First-principles data

## ZrO2 (P42/nmc), +3.6% biaxial strain in the (001) plane
PBEsol results
lowest optical phonon at the zone centre (negative if imaginary): -59.63 cm⁻¹

## ordered CdSe0.8Te0.2 (No. 44)
optB88-vdW results
lowest optical phonon at the zone centre (negative if imaginary): 17.24 cm⁻¹

## Zr3GeO8 (No. 12)
MACE-MPA-0+D3(BJ) (machine-learned potential) results
lowest optical phonon at the zone centre (negative if imaginary): 46.06 cm⁻¹

## B2 YZn, uniaxial ε_[001] = +3%, ε_⊥ = 0
MACE-MPA-0 (machine-learned potential) results
lowest optical phonon at the zone centre (negative if imaginary): 123.5 cm⁻¹

## In (No. 64)
PBE+D3 results
lowest optical phonon at the zone centre (negative if imaginary): 48.29 cm⁻¹

## B32 NaIn, under biaxial strain of -1.2% in the (001) plane
r²SCAN results
lowest optical phonon at the zone centre (negative if imaginary): 105.6 cm⁻¹
resistivity from phonons at 300 K (in the basal plane): 28.23 μΩ cm
resistivity from phonons at 300 K (along c): 25.52 μΩ cm
electron-phonon coupling constant λ: 0.211
electrons' mean free path at 300 K: 19.51 nm

## MgAl2O4 spinel, at 1.5 GPa
PBEsol results
lowest optical phonon at the zone centre (negative if imaginary): 254.5 cm⁻¹
mean lattice thermal conductivity at 300 K: 36.04 W/(m K)
mean lattice thermal conductivity at 300 K with a single isotope of each element: 36.48 W/(m K)
experimental value: MgAl2O4 (spinel, Fd-3m) at ambient pressure: thermal conductivity 15.1 W/(m K) (ceramic)

## TiRuAgCu (I-4m2)
PET-MAD-S 1.6 (machine-learned potential) results
lowest optical phonon at the zone centre (negative if imaginary): 121.4 cm⁻¹